Calculated properties

With r2SCAN+U, we obtain for silver copper fluoride (AgCu2F6) (P2_1/c, monoclinic) a net magnetic moment of 0.00 μB per formula unit.